## HfGe2 deposited on α-Ga2O3(0001)
r2SCAN with HSE06 band edges results
remark: this method failed its lab check
Ec − EF at the interface: -0.13 eV
EF − Ev at the interface: 4.75 eV